ordered Sn₀.₃₇₅Ge₀.₃₇₅Si₀.₂₅ [#25] was studied in DFT (PBEsol), where its unit cell volume equals 210.1 Å³ and its number of atoms in the cell equals 8.

TiBi₂ [#70] was studied in DFT (PBEsol), where its unit cell volume equals 1129 Å³ and its number of atoms in the cell equals 48.

Within r2SCAN meta-GGA, LuNiGe₂ [#63] is found to have a unit cell volume (Z = 4) of 270.6 Å³.

Mg₂HfPd₈ [#12] was studied in r2SCAN meta-GGA, where its unit cell volume (Z = 2) equals 343.2 Å³ and its volume per atom equals 15.60 Å³.

MgCdZn2Te4 [Cm] was studied in PBE+D3(BJ), where its unit cell volume equals 491.8 Å³ and its number of formula units Z equals 2.

Within DFT (PBE), MnZn₃ [#221] (remark: not the ground state) is found to have a unit cell volume of 55.17 Å³, a number of atoms in the cell of 4 and a volume per atom of 13.79 Å³.

Within r2SCAN meta-GGA, MgZnAs2 [Pca21] is found to have a unit cell volume of 330.7 Å³, a number of formula units Z of 4 and a volume per atom of 20.67 Å³.

Sr₂BiNbO₆ [#12] was studied in MACE-MPA-0 (machine-learned potential), where its unit cell volume (20 atoms) equals 307.2 Å³.

Na₂CuV₂F₁₄ [#14] was studied in r²SCAN+U+rVV10, where its unit cell volume (38 atoms) equals 575.7 Å³.

BaSrAg [#107] was studied in r²SCAN+rVV10, where its unit cell volume equals 237.1 Å³ and its number of atoms in the cell equals 6.

Within HSE06 hybrid DFT, Cr₃FeAl₄ [#123] (remark: not the ground state; doubtful) is found to have a unit cell volume of 115.9 Å³ and a number of formula units Z of 1.

Within DFT (PBE), ordered Si₀.₅Ge₀.₅ [#36] is found to have a unit cell volume of 176.6 Å³ and a number of atoms in the cell of 8.

Within TM, RhCu [#129] is found to have a unit cell volume (Z = 2) of 50.49 Å³.

Within AM05, InAlSb2 [Cm] is found to have a unit cell volume (8 atoms) of 201.2 Å³.

Na₃Sr₂LuW₄Re₂O₂₄ [#82] was studied in HSE06 hybrid DFT, where its unit cell volume (Z = 2) equals 992.9 Å³.

YHfAl [#129] was studied in r2SCAN meta-GGA, where its unit cell volume (Z = 2) equals 147.6 Å³ and its volume per atom equals 24.59 Å³.

Within r2SCAN meta-GGA, Mn₃Rh₄Sn [#139] is found to have a unit cell volume (16 atoms) of 234.2 Å³ and a volume per atom of 14.64 Å³.

GeSnO4 [P21/c] was studied in MACE-MPA-0 (machine-learned potential), where its unit cell volume equals 133.1 Å³ and its number of formula units Z equals 2.

Within MACE-MPA-0 (machine-learned potential), CdMnSe₂ [#166] is found to have a unit cell volume (hexagonal axes, Z = 3) of 266.3 Å³ and a volume per atom of 22.19 Å³.

Within PET-OMat-S (machine-learned potential), Ti₄CrWAl₄ [#83] is found to have a unit cell volume (10 atoms) of 163.1 Å³.

Within r²SCAN+U, herbertsmithite (Cu₃Zn(OH)₆Cl₂) is found to have a unit cell volume (hexagonal axes, Z = 3) of 568.1 Å³.

Within GFN1-xTB (tight binding), ordered Sn₀.₂₅Ge₀.₇₅ [#8] is found to have a unit cell volume of 209.5 Å³, a number of atoms in the cell of 8 and a volume per atom of 26.19 Å³.

LuPdZn [Pnma] was studied in r²SCAN+rVV10, where its unit cell volume (12 atoms) equals 218.3 Å³.

Within DFT (PBEsol), monoclinic HfO2 [P21/c] is found to have a unit cell volume of 135.4 Å³ and a number of atoms in the cell of 12.